First-principles data

cubic CaSnB₁₂ in Fm3̄m by HSE06 -> computed band gap 0.89 eV
tetragonal Cs₂PuBr₂Cl₄ in I4/mmm by r2SCAN+U -> computed band gap 1.45 eV